With r2SCAN, we obtain for monoclinic Co1 Ge2 Pt1 (space group P2<sub>1</sub>/m, #11) a 3d-projected electron count per Co site in the occupied bands of 8.0, an occupied Co 3d band center relative to the Fermi level of -1.76 eV, a 5d-projected electron count per Pt site in the occupied bands of 8.9, an occupied Pt 5d band center relative to the Fermi level of -4.19 eV, a 4s-projected electron count per Ge site in the occupied bands of 1.5 and an occupied Ge 4s band center relative to the Fermi level of -9.18 eV. Calculations on tetragonal In1 La2 Si3 Zn4 (space group P-4m2, #115) with r2SCAN yield a 5s-projected electron count per In site in the occupied bands of 1.3, an occupied In 5s band center relative to the Fermi level of -6.32 eV, a 5p-projected electron count per In site in the occupied bands of 2.5, an occupied In 5p band center relative to the Fermi level of -3.72 eV, a 3p-projected electron count per Si site in the occupied bands of 3.5 and an occupied Si 3p band center relative to the Fermi level of -3.53 eV. With r2SCAN, we obtain for hexagonal In1 O1 Y3 (space group P6<sub>3</sub>/mmc, #194) a 4d-projected electron count per Y site in the occupied bands of 1.9, an occupied Y 4d band center relative to the Fermi level of -2.25 eV, a 5s-projected electron count per In site in the occupied bands of 1.1, an occupied In 5s band center relative to the Fermi level of -5.91 eV, a 5p-projected electron count per In site in the occupied bands of 2.6 and an occupied In 5p band center relative to the Fermi level of -1.96 eV. With r2SCAN, we obtain for Ba2Ga5Ge (space group Cmcm) a 4s-projected electron count per Ge site in the occupied bands of 1.4, an occupied Ge 4s band center relative to the Fermi level of -8.33 eV, a 4p-projected electron count per Ge site in the occupied bands of 3.3 and an occupied Ge 4p band center relative to the Fermi level of -2.18 eV.